First-principles data

Within r²SCAN, monoclinic Ag7Se2S2 (Cm) is found to have an Ag 4d projected DOS at the Fermi level (states/eV per Ag atom) of 0.18, a Se 4p projected DOS at the Fermi level (states/eV per Se atom) of 0.72 and a S 3p projected DOS at the Fermi level (states/eV per S atom) of 0.66.

Sc4Mo2Zn3C3 (C2/c) was studied in r²SCAN, where its Sc 3d projected DOS at the Fermi level (states/eV per Sc atom) equals 0.60, its Mo 4d projected DOS at the Fermi level (states/eV per Mo atom) equals 0.75, its Zn 3d projected DOS at the Fermi level (states/eV per Zn atom) equals 0.010 and its C 2p projected DOS at the Fermi level (states/eV per C atom) equals 0.19.

tetragonal Fr2NaAt (P4/mmm) was studied in r2SCAN+rVV10, where its DOS at the Fermi level (SOC included) equals 0.32 per eV per atom.

δ-Mn2GeO4 was studied in r2SCAN+U, where its largest spin magnetic moment in an atom-centered sphere equals 4.19 Bohr magnetons and its energy of the lowest competing magnetic order relative to the lowest altermagnetic order equals -25 meV per magnetic atom.

Within r²SCAN, Ag3TeSe (R32) is found to have an average volume per atom of 23.6 Å³/atom.

Within r2SCAN+rVV10, Fm-3m Al(100) on P63/mmc SrCuAs(10-10) is found to have a shortest interatomic distance across the interface of 2.34 Å and an interface dipole potential step ΔV of 0.76 eV.

La2Au2Sb (P4/mbm) was studied in r2SCAN+rVV10, where its occupation n_5d per La atom equals 2.2, its occupied La 5d band centre relative to EF equals -2.86 eV, its occupation n_4f per La atom equals 0.2, its occupied La 4f band centre relative to EF equals -2.29 eV, its occupation n_5d per Au atom equals 9.5 and its occupied Au 5d band centre relative to EF equals -5.25 eV.

Within r2SCAN+rVV10, rhombohedral tin bismuth antimonide (Sn2BiSb) (R-3m) is found to have an occupation n_5s per Sn atom of 1.6, an occupied Sn 5s band centre relative to EF of -6.85 eV, an occupation n_5p per Sn atom of 2.3, an occupied Sn 5p band centre relative to EF of -3.25 eV, an occupation n_6s per Bi atom of 1.8 and an occupied Bi 6s band centre relative to EF of -10.84 eV.

Within r2SCAN with HSE06 band edges, N on P's site in Zn7P10 (Fdd2) (site 16b at 0.04 0.44 0.86, in the growth that favours it most) is found to have a formation energy for EF in the middle of the band gap of 1.49 eV.

aktashite (Cu6Hg3As4S12) was studied in r²SCAN, where its electronic band gap at the r2SCAN level without SOC equals 0.53 eV.

trigonal cobalt nitride (Co2N) (P-31m) was studied in r²SCAN, where its ħω_p equals 1.91 eV, its Fermi velocity vF (rms) equals 1.19 ×10⁵ m/s, its bulk resistivity × electron mean free path equals 18.0 ×10⁻¹⁶ Ω m², its smallest intraband plasma frequency equals 1.89 eV, its ħω_p (max) equals 1.92 eV and its best-axis ρλ equals 16.4 ×10⁻¹⁶ Ω m².

hexagonal ZnS(10-10) [4H polytype] deposited on tetragonal PbTiO3(100) was studied in r2SCAN+rVV10, where its ideal work of separation equals 0.88 J m⁻², its shortest interatomic distance across the interface equals 1.99 Å and its interface dipole potential step ΔV equals 1.20 eV.

Within r²SCAN, orthorhombic Cs-Ba-Bi compound CsBaBi2 (Pmmm) is found to have an average volume per atom of 45.5 Å³/atom.

Within AMSET without the carriers' screening of phonons (r2SCAN's bands fitted to HSE06's, with spin-orbit coupling), Cu3TaTe2Se2 (F-43m) (temperature: 900, bands: hse06, carriers: electrons, doping: 19) is found to have an n-type Seebeck coefficient S (10¹⁹ cm⁻³, 900 K, AMSET) of -549 μV/K, an AMSET-calculated power factor (PF) at 900 K, maximised over electron concentration of 10.5 μW/(cm K²), a maximum n-type power factor along the best axis at 900 K (AMSET) of 10.5 μW/(cm K²), an AMSET n-type PF_best/PF_worst at 900 K and the optimal doping for the best axis of 1.0 and a peak dimensionless figure of merit for electron carriers at 900 K with an assumed phonon thermal conductivity κph of 0.79.

Within r²SCAN, rhombohedral Rb2Mg(CO3)2 (R-3m) is found to have a formation energy from the elements of -2.02 eV atom⁻¹.

A vacant Ti site in monoclinic strontium titanium nitride (Sr5Ti2N6) (C2/c) (in the growth that favours it most) was studied in r2SCAN with HSE06 band edges (remark: further charges may be stable), where its energy of formation for net charge -2 with the electron chemical potential at the VBM equals 7.11 eV and its energy of formation for net charge -4 with the electron chemical potential at the VBM equals 11.90 eV.